First-principles data

## B2 Ca2 In1 Rh5 (P4/mbm)
r²SCAN results
Re(ε) at 633 nm: 0.31
imaginary dielectric function ε_2(633 nm): 16

## Au1 Mg8 Pd2 (Immm)
r²SCAN results
Re(ε) at 633 nm: -11
imaginary dielectric function ε_2(633 nm): 8.9

## Ge1 La2 Pd2 (C2/c)
r²SCAN results
Re(ε) at 633 nm: 1.2
imaginary dielectric function ε_2(633 nm): 21

## CaSc2Cu4Si4 (Immm)
r²SCAN results
Re(ε) at 633 nm: 9.3
imaginary dielectric function ε_2(633 nm): 18

## Ac4RhIr2 (C2/m)
r²SCAN results
Re(ε) at 633 nm: 5.6
imaginary dielectric function ε_2(633 nm): 16

## Pd4 Sb1 Te1 (Cmc21)
r²SCAN results
Re(ε) at 633 nm: -7.1
imaginary dielectric function ε_2(633 nm): 18

## Au2 Cs2 Na1 (C2/c)
r²SCAN results
Re(ε) at 633 nm: 1.3
imaginary dielectric function ε_2(633 nm): 6.4

## As1 C1 Hf1 Ta1 (P-3m1)
r²SCAN results
Re(ε) at 633 nm: -0.35
imaginary dielectric function ε_2(633 nm): 19